Calculated properties

CoNi2Fe3 (P3m1)
functional: r²SCAN
remark: another spin order may be lower
total spin moment: 11.56 μB/formula unit

hexagonal IrTc₃Hf₂ (P6₃/mmc, no. 194)
functional: r²SCAN
total spin moment: 0.00 μB/formula unit